Simulation summary

pyrite-type MgSe2 [Pa-3, cubic] was studied in PET-OMAD-S (machine-learned potential), where its lowest optical-branch frequency at the BZ center (negative for an imaginary mode) equals 66.91 cm^-1, its mean coefficient of linear thermal expansion at room temperature equals 13.54 10⁻⁶/K, its mean Gruneisen parameter ⟨γ⟩ (300 K) equals 1.180, its constant-pressure heat capacity (Cp) at room temperature equals 71.25 J/(mol K) and its entropy at 298.15 K equals 103.53 J/(mol K).
AlLa2O6Y [R-3, rhombohedral] was studied in r2SCAN, where its lowest optical-branch frequency at the BZ center (negative for an imaginary mode) equals 79.82 cm^-1, its mean coefficient of linear thermal expansion at room temperature equals 6.800 10⁻⁶/K, its mean Gruneisen parameter ⟨γ⟩ (300 K) equals 1.277, its constant-pressure heat capacity (Cp) at room temperature equals 200.6 J/(mol K) and its entropy at 298.15 K equals 218.1 J/(mol K).
Within PBEsol, BeCdP4Si2 [I-4, tetragonal] is found to have a lowest optical-branch frequency at the BZ center (negative for an imaginary mode) of 100.9 cm^-1, a mean electronic dielectric constant ε_∞ of 10.72, a mean coefficient of linear thermal expansion at room temperature of 4.103 10⁻⁶/K, a mean Gruneisen parameter ⟨γ⟩ (300 K) of 0.610, a constant-pressure heat capacity (Cp) at room temperature of 162.40 J/(mol K) and an entropy at 298.15 K of 172.56 J/(mol K).
AgCoMg2 [P4/mmm, tetragonal] was studied in r2SCAN (remark: doubtful: a missing or small moment may come from starting with too little spin, or none), where its lowest optical-branch frequency at the BZ center (negative for an imaginary mode) equals 123.0 cm^-1, its mean coefficient of linear thermal expansion at room temperature equals 16.49 10⁻⁶/K, its mean Gruneisen parameter ⟨γ⟩ (300 K) equals 1.702, its constant-pressure heat capacity (Cp) at room temperature equals 95.40 J/(mol K) and its entropy at 298.15 K equals 124.36 J/(mol K).